First-principles data

1. GeMg2O6Sn3 (Cm): r2SCAN mean distance from Sn to its 4 nearest neighbours 2.187 Å, mean distance from Ge to its 4 nearest neighbours 2.054 Å